First-principles data

LiAu2Al in Fm-3m; DFT (r2SCAN); root-mean-square Fermi speed ⟨v_F²⟩^(1/2): 13.77 10⁵ m/s
tetragonal Zr$_{10}$ReSb$_{5}$ in I422, tetragonal; DFT (r2SCAN); root-mean-square Fermi speed ⟨v_F²⟩^(1/2): 2.42 10⁵ m/s
orthorhombic NbPt in Pmma, orthorhombic; DFT (r2SCAN); root-mean-square Fermi speed ⟨v_F²⟩^(1/2): 4.93 10⁵ m/s
orthorhombic UReB$_{2}$ in Pnma, orthorhombic; DFT (r2SCAN); root-mean-square Fermi speed ⟨v_F²⟩^(1/2): 1.58 10⁵ m/s
tetragonal Ba$_{2}$Nb$_{5}$O$_{9}$ in P4/mmm, tetragonal; DFT (r2SCAN); root-mean-square Fermi speed ⟨v_F²⟩^(1/2): 5.75 10⁵ m/s
tetragonal Th$_{2}$In in I4/mcm, tetragonal; DFT (r2SCAN); root-mean-square Fermi speed ⟨v_F²⟩^(1/2): 4.15 10⁵ m/s
hexagonal Sc$_{7}$Zr$_{3}$Si$_{6}$ in P$\bar{6}$2m, hexagonal; DFT (r2SCAN); root-mean-square Fermi speed ⟨v_F²⟩^(1/2): 1.66 10⁵ m/s
trigonal ScZr$_{3}$In$_{2}$N$_{2}$ in P3m1, trigonal; DFT (r2SCAN); root-mean-square Fermi speed ⟨v_F²⟩^(1/2): 3.56 10⁵ m/s; ω$_{p}$,mid/ω$_{p}$,min: 1.9
cubic TlWO$_{3}$ in Pm$\bar{3}$m, cubic; DFT (r2SCAN); root-mean-square Fermi speed ⟨v_F²⟩^(1/2): 7.72 10⁵ m/s
tetragonal BaMgGa in P4/nmm, tetragonal; DFT (r2SCAN); root-mean-square Fermi speed ⟨v_F²⟩^(1/2): 4.24 10⁵ m/s; ω$_{p}$,mid/ω$_{p}$,min: 4.2
tetragonal RbMnTe$_{2}$ in I$\bar{4}$m2, tetragonal; DFT (r2SCAN); root-mean-square Fermi speed ⟨v_F²⟩^(1/2): 4.11 10⁵ m/s; difference in squared plasma frequency (majority spin minus minority spin): 4.8 eV²